DFT results

At the r2SCAN meta-GGA level, CuRhS2 (P2_1/m, no. 11) shows a Cu 3d orbital occupancy per atom of 9.7, a DOS-weighted average of E − E_VBM over occupied Cu 3d states of -1.99 eV, a Rh 4d orbital occupancy per atom of 7.8, a DOS-weighted average of E − E_VBM over occupied Rh 4d states of -2.50 eV, a S 3p orbital occupancy per atom of 4.5 and a DOS-weighted average of E − E_VBM over occupied S 3p states of -3.80 eV. At the HSE06 hybrid DFT level, the (010) surface of Bi3SeS3 (P21/m) (5.7 Å film) shows an electronic density of states near the Fermi level (within about 0.2 eV) of 0.309 states/eV per atom.